First-principles data

| compound | space group | case | method | work function [eV] |
|---|---|---|---|---|
| Ta6MoPt(001) | I4/mmm, tetragonal | MoPt-terminated, with 2 Ta beneath | DFT (r2SCAN) | 4.08 |
| PtAl3(021) | Cmcm, orthorhombic | - | DFT (r2SCAN) | 4.38 |
| gamma-Cu3Sn(111) | - | terminated by a half-occupied layer of Cu, with Cu and Sn beneath | DFT (r2SCAN) | 4.21 |
| C14 TiCr2(10-11) | P63/mmc, hexagonal | TiCr-terminated, with Ti beneath | DFT (r2SCAN) | 3.54 |
| Gd2Ni2In | Cmmm | (001) surface, ending in half a plane of Gd over Ni2In | DFT (r2SCAN) | 3.06 |
| TiSn2Se6 | - | sheet, +4% biaxial strain in its plane | DFT-PBEsol | 5.90 |
| AgPb3 | P4/mmm | (001) surface | r²SCAN+rVV10 | 3.85 |
| ScMg3Au2 | Pmc21 | (010) surface, ending in Mg over Au | DFT (r2SCAN) | 3.64 |
| Ag2NiCr3Se8(01-12) | R-3m, rhombohedral | terminated by 2 Se, with 2 Cr beneath | DFT (r2SCAN) | 5.60 |
| ThFe2(10-12) | P63/mmc, hexagonal | - | DFT (r2SCAN) | 3.00 |
| low-temperature Mn4Al11(01-1) | - | - | DFT (r2SCAN) | 4.25 |
| CaAg3In(100) | I4mm, tetragonal | 4.1 Å slab | hybrid DFT (HSE06) | 3.44 |
| B19 WIr(111) | - | - | DFT (r2SCAN) | 4.94 |
| Nb6IrAl(211) | Pm-3, cubic | - | DFT (r2SCAN) | 4.01 |
| Nb3Tc(110) | P4/mmm, tetragonal | - | DFT (r2SCAN) | 4.39 |
| Y2Rh2Si | C2/c | (110) surface | DFT (r2SCAN) | 2.76 |